Calculated properties

tetragonal Pd7Co2V2Li [P4/mmm]
functional: GGA-PBEsol
remark: the magnetic order is undecided
largest atomic magnetic moment: 0.98 Bohr magnetons
net magnetization: 0.00 T
absolute DOS spin polarization at E_F: 0.00 %

cubic Au2ScMg [Fm-3m]
functional: PET-OMat-S (machine-learned potential)
volume per atom: 19 Å³ per atom

cubic CrAsSe [P213], at 600 K
functional: r²SCAN
50% quantile of the κ_L-weighted phonon frequency distribution: 66 cm-1
90% quantile of the κ_L-weighted phonon frequency distribution: 126 cm-1

monoclinic Pt3CaGe2 [C2/m]
functional: HSE
calculated energy band gap: 0.0 eV

Tc2C [P63/mmc]
functional: r²SCAN
R at λ = 450 nm: 63 %
R at λ = 550 nm: 61 %
R at λ = 633 nm: 54 %
R at λ = 650 nm: 53 %

rhombohedral InZn2N [R-3m]
functional: GGA-PBEsol
lowest optical-branch frequency at the BZ center (negative for an imaginary mode): 31.60 cm-1
ρ_ab (phonon-limited, 300 K): 27.11 μΩ-cm
ρ_ph(300 K) along c: 53.22 μΩ-cm
λ_e-ph: 0.809
electron mean free path λ (300 K): 5.579 nm

PbF2(111) on Bi2S3(100)
functional: r2SCAN+rVV10 with HSE06 band edges
hole barrier from PbF2 into Bi2S3: -1.52 eV
electron barrier from Bi2S3 into PbF2: 2.28 eV

cubic Ga4Mn3CaO12 [Im-3]
functional: r2SCAN+U
real part of the relative permittivity at 633 nm: 4.0
Im(ε) at 633 nm: 0.30

monoclinic CuPt4Ni5 [C2/m]
functional: r²SCAN
remark: metallic, and in good metals electrons carry most of the heat
Pugh ratio (K/G): 2.52
longitudinal speed of sound: 4.77 km/s
v_t: 2.43 km/s
Debye-averaged speed of sound: 2.72 km/s
Debye temp.: 347 K
minimum lattice thermal conductivity: 0.98 W/(m K)

SrYScTe4 [P2/m], +0.8% biaxial strain in the (001) plane
functional: GGA-PBEsol
lowest optical-branch frequency at the BZ center (negative for an imaginary mode): 45.16 cm-1

BAs, Si migration by the interstitial mechanism, zinc-blende, charge 0
functional: RPA+ on HSE06's orbitals
remark: this method missed its lab check
3D migration barrier: 1.95 eV

rhombohedral AlInPSb [R3m]
functional: DFT-LDA
volume per atom: 26 Å³ per atom

tetragonal sodium hexafluoroiridate(IV) [P42/mnm]
functional: HSE
calculated smallest direct gap: 2.10 eV

tetragonal Cs4S2H2Se [I4/mmm]
functional: r2SCAN+rVV10
electric field gradient V_zz at Cs: -7.20 ×10²¹ V/m²
electric field gradient asymmetry η at the cesium nucleus: 0.41
modulus of the cesium nuclear quadrupole coupling e²Qq/h: 0.597 MHz
highest pure quadrupole resonance frequency of cesium: 0.126 MHz
electric field gradient V_zz at H: 1.88 ×10²¹ V/m²
electric field gradient asymmetry η at the hydrogen nucleus: 0.00

monoclinic PuBa3O6 [P21/c]
functional: r2SCAN+U
mean Bader effective charge Q_B of Ba: 1.58 e
mean Bader effective charge Q_B of Pu: 2.64 e
mean Bader effective charge Q_B of O: -1.23 e

monoclinic Cu5Ge [C2/m]
functional: r²SCAN
volume per atom: 12 Å³ per atom